First-principles data

SnO2 in #61 ((001) biaxial strain, ε = +1%) was studied in SevenNet-l3i5 (machine-learned potential) (remark: without LO-TO splitting), where its top optical phonon equals 640 cm⁻¹. In experiments on unstrained SnO2 (rutile, P42/mnm), the highest zone-centre phonon is 782 cm⁻¹ (single crystal, B2g, Raman active). SnGeBi2Se5 in #8 was studied in PET-OMAD-S (machine-learned potential) (remark: without LO-TO splitting), where its top optical phonon equals 169 cm⁻¹. Within rVV10, L12 Pd3Cr (remark: not the ground state; without LO-TO splitting) is found to have a top optical phonon of 215 cm⁻¹. Within SevenNet-l3i5 (machine-learned potential), Ga2Zn2YSr in #164 (remark: without LO-TO splitting) is found to have a top optical phonon of 182 cm⁻¹. MoWCr2Ba4O12 in #166 was studied in r²SCAN+U (remark: has imaginary modes; without LO-TO splitting), where its top optical phonon equals 799 cm⁻¹.